We ran r2SCAN on MnIrAl2 (space group P4/mmm) and found that its unit cell volume (4 atoms) is 54.32 Å³.
We ran r2SCAN+U on Ru2VO4F2 (space group No. 31) and found that its unit cell volume is 196.9 Å³ and its number of atoms in the cell is 18.
We ran HSE06 on NaAg7Al8O16 (space group P-6m2) and found that its unit cell volume is 352.6 Å³ and its number of formula units Z is 1.
When Ag2CdSnSSe3 (space group No. 8) is calculated with r2SCAN, the unit cell volume (Z = 2) is 433.5 Å³.
We ran PBE on tetragonal tungsten disilicide and found that its unit cell volume (6 atoms) is 82.01 Å³.
We ran r2SCAN+rVV10 on LiB (space group R-3m) and found that its unit cell volume (hexagonal axes) is 133.2 Å³ and its number of formula units Z is 6.
We ran r2SCAN on Sc2ZnSn2 (space group No. 127) and found that its unit cell volume is 220.0 Å³ and its number of formula units Z is 2.
When La2SnO5 (space group No. 15) is calculated with r2SCAN+rVV10, the unit cell volume (32 atoms) is 444.8 Å³.
We ran SevenNet-0 (machine-learned potential) on Li6ZnCl8 (space group No. 225) and found that its unit cell volume (60 atoms) is 1092 Å³.
When silver tetrabromomercurate (Ag2HgBr4) (space group No. 82) is calculated with PET-OMat-S (machine-learned potential), the unit cell volume (14 atoms) is 480.9 Å³ and the volume per atom is 34.35 Å³.
We ran PBE+D3(BJ) on 4H-tin(IV) sulfide and found that its unit cell volume (Z = 2) is 135.9 Å³ and its volume per atom is 22.64 Å³.
We ran r2SCAN on FeCoPd2 (space group No. 123) and found that its unit cell volume (Z = 1) is 53.72 Å³.
We ran PBEsol on Cs2NaTiF6 (space group Fm-3m) and found that its unit cell volume (Z = 4) is 664.3 Å³.
When defect chalcopyrite zinc gallium selenide (space group No. 82) is calculated with PBEsol, the unit cell volume (14 atoms) is 329.7 Å³ and the volume per atom is 23.55 Å³.
When stannite CZTSe is calculated with PBEsol, the unit cell volume (Z = 2) is 362.2 Å³ and the volume per atom is 22.64 Å³.
When ZrRuCuAl (space group No. 216) is calculated with PBEsol, the unit cell volume is 241.3 Å³ and the number of atoms in the cell is 16.
We ran r2SCAN on La4Ga2N (space group No. 139) and found that its unit cell volume (14 atoms) is 394.4 Å³.
We ran PBE+U on V3Fe2PbO8 (space group No. 40) and found that its unit cell volume (Z = 4) is 865.2 Å³ and its volume per atom is 15.45 Å³.
We ran rVV10 on CdSnSeTe (space group No. 156) and found that its unit cell volume (8 atoms) is 270.3 Å³.
We ran MACE-MPA-0 (machine-learned potential) on ZrSi4C2Ge3 (space group Imm2) and found that its unit cell volume is 339.9 Å³ and its number of formula units Z is 2.
We ran PBE on Heusler Pd2MnSb and found that its unit cell volume is 271.4 Å³ and its number of formula units Z is 4.
We ran MACE-MPA-0+D3(BJ) (machine-learned potential) on Mg2PbO4 (space group No. 12) and found that its unit cell volume is 170.5 Å³ and its number of formula units Z is 2.
When magnesium germanium arsenide (MgGeAs2) (space group No. 156) is calculated with PBEsol+D3, the unit cell volume is 97.94 Å³, the number of formula units Z is 1 and the volume per atom is 24.48 Å³.
We ran vdW-DF2 on monoclinic perovskite bismuth manganite (space group No. 15) and found that its unit cell volume is 535.2 Å³ and its number of atoms in the cell is 40.
When BaZnAg2Ga (space group No. 107) is calculated with AM05, the unit cell volume is 226.2 Å³, the number of formula units Z is 2 and the volume per atom is 22.62 Å³.
When Rb2MoI5Br (space group No. 42) is calculated with r2SCAN+U+rVV10, the unit cell volume (Z = 4) is 1391 Å³ and the volume per atom is 38.65 Å³.
When Mn3O4 (space group I41/amd) is calculated with r2SCAN+U, the unit cell volume (28 atoms) is 316.7 Å³.
We ran PET-OMat-S (machine-learned potential) on MgNi (space group No. 166) and found that its unit cell volume (hexagonal axes, 18 atoms) is 263.8 Å³ and its volume per atom is 14.65 Å³.
When NiCdF6 (space group No. 148) is calculated with HSE06, the unit cell volume (hexagonal axes) is 312.2 Å³ and the number of formula units Z is 3.
When AgHgTeI (space group No. 51) is calculated with PET-OMAD-S (machine-learned potential), the unit cell volume (16 atoms) is 542.2 Å³ and the volume per atom is 33.89 Å³.
When Sc4MgB4ON2 (space group R3m) is calculated with r2SCAN, the unit cell volume (hexagonal axes, Z = 3) is 391.3 Å³ and the volume per atom is 10.87 Å³.
We ran GFN1-xTB (tight binding) on beta-silver mercury iodide and found that its unit cell volume (Z = 2) is 520.8 Å³.